First-principles data

Compound; Symmetry; Case; Theory; Remark; Result; experiment
Na3Al3W2O12; Ia-3d, no. 230; -; r²SCAN; -; volume 11.4 Å³/atom; -
FeInO3; Pnma, no. 62; -; r2SCAN+U; -; "electron mass (along c) 0.30 m_e; electron mass (along b) 0.32 m_e; electron mass (along a) 0.33 m_e"; -
LiCaN; Pnma, no. 62; temperature: 600 K; r²SCAN; -; "frequency below which heat is carried (50%) 106 cm-1; frequency below which heat is carried (90%) 286 cm-1"; -
Tm4(Te4O10)(SO4)4; P-1, no. 2; -; r²SCAN; -; formation energy -2.13 eV/atom; -
F-43m gallium arsenide (110) deposited on I4/mmm bismuth oxytelluride (103); -; -; r2SCAN+rVV10; -; "work of separation 0.651 J/m²; shortest distance across 1.93 Å; interface dipole 0.440 eV"; -
SrCa2MgNi; P4/mmm, no. 123; -; r²SCAN; -; states at the Fermi level 0.57 per eV per atom; -
Li3Cr3GeO8; R-3m; -; r2SCAN+U; -; "field gradient Vzz (Li) -0.046 ×10²¹ V/m²; field gradient's asymmetry (Li) 0.70; quadrupole coupling size (Li) 0.045 MHz; highest NQR line (Li) 0.024 MHz; field gradient Vzz (Cr) 1.46 ×10²¹ V/m²; field gradient's asymmetry (Cr) 0.49"; -
CaAl2S4; I422; -; GGA-PBEsol; -; "lowest optical phonon at the zone centre (negative if imaginary) 74.63 cm⁻¹; mean electronic relative permittivity 5.276; long-wavelength refractive index (mean over directions) 2.297; birefringence (extraordinary less ordinary index) 0.131"; -
ThRh2Cd; P4/mmm; -; r²SCAN; -; "electrons per atom (filled shells, Th 6d) 2.9; band centre from the Fermi level (filled shells, Th 6d) -3.77 eV; electrons per atom (filled shells, Th 5f) 0.7; band centre from the Fermi level (filled shells, Th 5f) -2.88 eV; electrons per atom (filled shells, Rh 4d) 8.4; band centre from the Fermi level (filled shells, Rh 4d) -3.10 eV"; -
Rb3CaSn2Cl9; P-3m1; -; r2SCAN+rVV10; -; "electrons per atom (filled shells, Rb 4p) 6.0; band centre from the valence band top (filled shells, Rb 4p) -11.35 eV; electrons per atom (filled shells, Sn 5s) 1.9; band centre from the valence band top (filled shells, Sn 5s) -5.11 eV; electrons per atom (filled shells, Sn 5p) 1.4; electrons per atom (filled shells, Cl 3p) 5.6"; -
LiHfSnS4; Imma, no. 74; -; r²SCAN; -; resistivity times mean free path along worst axis 52.7 ×10⁻¹⁶ Ω m²; -
Sr2TmWO6; C2/m, no. 12; -; HSE; 4f moments left out; sizes of the largest moments within atomic spheres (W) 0.41 μB; -
ZrMoGe; P-62m, no. 189; -; r²SCAN; -; bulk modulus 172 GPa; -
P4_2/nmc zirconia(101) deposited on Fm-3m iridium(111); -; -; r2SCAN+rVV10; "it rests on a soft mode; an idealized interface; this method failed its lab check"; "inverse interface capacitance with relaxed ions 0.6 m²/F; added equivalent oxide thickness with relaxed ions 0.2 Å"; -
La2Y9Sc; P4/mmm, no. 123; -; r²SCAN; -; magnetic moment 0.00 μB/atom; -
HfTi3O8; C2/m, no. 12; -; revTPSS; doubtful; electron effective mass 0.92 m_e; -
ZrSnSe3; Pnma, no. 62; -; r2SCAN+rVV10 shifted to the HSE06 gap; -; "refractive index at long wavelengths 3.17; electronic permittivity 10.1; refractive index at 589 nm 3.96; birefringence at long wavelengths 0.145; birefringence at 589 nm 0.614; onset of direct absorption at 1 per μm 1.40 eV"; -
WNbS4; P-6m2; -; r2SCAN+D3(BJ); -; "lattice constant a 3.247 Å; lattice constant c 12.24 Å"; -
CaRu2As2; I4/mmm, no. 139; -; r²SCAN; -; "shear modulus 58.6 GPa; Young's modulus 148 GPa; Poisson ratio 0.26; density 7.19 g/cm³; hydrostatic bulk modulus 96.6 GPa; universal anisotropy index 0.91"; -
Si; C2/m; -; r2SCAN0; -; theoretical band gap 1.52 eV; Si (adamantine, Fd-3m): band gap = 1.12 eV (300 K)
LuFePoO6; P-31c; -; r2SCAN + spin-orbit coupling; -; magnetic anisotropy constant 0.030 MJ/m³; -
SrPdGa3; Cmcm, no. 63; -; r²SCAN; -; states at the Fermi level 0.27 per eV per atom; -
wurtzite gallium nitride; -; Sc_Ga–P_N; HSE; "P_N–Sc_Ga(+6) can rearrange into a lower defect; P_N–Sc_Ga(+6) may not be converged"; binding energy (positive if they attract) (Fermi level at the valence band's top) 0.23 eV; -
Li2Ga2Te3Se; C2, no. 5; -; r2SCAN+rVV10; -; "energy above hull 6 meV/atom; cohesive energy 3.23 eV/atom; density 4.60 g/cm³; formation energy with spin-orbit coupling -0.785 eV/atom"; -